First-principles data

Task: estimate the hybrid DFT (HSE06) result for Ba<sub>3</sub>As<sub>2</sub>S<sub>8</sub> (P-3m1) (biaxially strained by +1.5% in the (0001) plane, cell otherwise fixed).
Answer: CBM effective mass 0.43 m_0

Q: What does r2SCAN+rVV10 give for Cu2PdSiTe4 (I-42m)?
A: The electronic density of states N(E<sub>F</sub>) with SO coupling is 0.50 per eV per atom.

Task: estimate the r2SCAN+rVV10 result for HfZrPt<sub>2</sub>Ga<sub>4</sub> (Amm2) (at 4 gigapascals).
Answer: near-Fermi-level density of states (DOS, window half-width ≈ 0.2 eV) 0.330 states/eV per atom

Task: estimate the r2SCAN+U+rVV10 result for InVI<sub>4</sub> (C2/m).
Answer: iodine 5p band centre (filled states only, Fermi level at zero) -3.40 eV